First-principles data

- Ni(NO₃)₂·2H₂O (No. 14): r²SCAN+U+rVV10 sliding energy barrier 34.35 meV/Å^2
- PdPtTa₂ (No. 38): HSE06 mean atomic volume 16 Å³ per atom
- potassium rhodizonate (KC₃O₃): r²SCAN with spin–orbit coupling (remark: The undoped crystal's own electrons and holes change the coefficient by 10 μV/K or more up to 10¹⁸ per cm³ at 900 K, and the second set's often at heavier doping and lower temperature too. Those values hang on the gap, and on giving electrons and holes the same relaxation time. r2SCAN usually makes a gap too narrow. HSE06 gives these bands a gap of 1.79 eV; The holes are so heavy that they may hop rather than move in bands, which the calculation assumes) a-axis Seebeck coefficient αa (undoped, T = 900 K) 136 μV K⁻¹, Seebeck tensor component Sbb at 900 K without doping 43 μV K⁻¹, intrinsic Seebeck coefficient along the c axis at 900 K -105 μV K⁻¹
- Sc6MoBi2 (P-62m): r2SCAN imaginary dielectric function ε2 (interband only) at 3 eV 16, imaginary dielectric function ε2 (interband only) at 5 eV 9.1
- Sc3RuC4 (C2/m), (20-1) surface, ending in half a plane of Sc over 2 C, Sc and Ru: r2SCAN surface formation energy 2.3 J/m^2
- Sc3Al (Pm-3m): r2SCAN density of electronic states at εF 0.79 per eV per atom
- Mn0.25Ga0.75Pd2 (Pnma), random alloy: r2SCAN average sphere-integrated spin moment magnitude per Mn atom 4.14 Bohr magnetons
- ZrPtSn (F-43m): r2SCAN Fröhlich α (electrons) 0.295, polaronic binding energy of a conduction electron 7.3 meV, polaron effective mass m*p (electron) 0.89 mₑ, hole Fröhlich parameter αh 0.295, hole polaron stabilization energy 7.3 meV, m* (hole polaron) 0.88 mₑ
- Ca₃B₂N₄ (No. 58), Li replacing Ca, 4g (0.25, 0.24, 0), in the defect's most favourable growth limit: r²SCAN with HSE06 band edges (remark: further charges may be stable) E_form (EF at midgap) 1.36 eV
- Pd₃Rb₂Se₄ (No. 70), interstitial H atom: r²SCAN+rVV10 with HSE06 band edges (+1/0) donor level above the valence band 0.90 eV, donor ionization energy (+1/0) 0.73 eV
- YCo₅(112̄1)/cubic TaN(100): r²SCAN+rVV10 work of separation W_sep 3.25 J/m^2, closest atomic contact across the interface 2.00 angstrom, ΔΦ (YCo₅ relative to TaN) 0.98 eV
- HgK₄Sb₂ (No. 166): PET-OMAD-S+D3(BJ) (machine-learned potential) elastic constant C44 4.05 GPa, Poisson's ratio (Voigt–Reuss–Hill average) 0.311, longitudinal sound velocity vl (polycrystalline) 2.614 km s⁻¹, polycrystalline transverse sound velocity 1.369 km s⁻¹, Debye temperature from elastic constants 133.3 K
- AuP₂O₆ (No. 15): r2SCAN (remark: elastically unstable) stiffness coefficient c46 21.4 GPa
- Sn₂Mg₅SrO (No. 8): r2SCAN mean atomic volume 22 Å³ per atom
- AlY₃Si₃ (No. 63): r2SCAN average interband ε₂ between 800 and 2500 nm 19
- amorphous Ho0.7Hf0.3O1.65 on 4H-SiC: r²SCAN with hybrid band edges (remark: a learned potential made the glass; this method failed a lab check: barrier for electrons; 4f levels left out) conduction band offset (barrier for electrons) 0.225 eV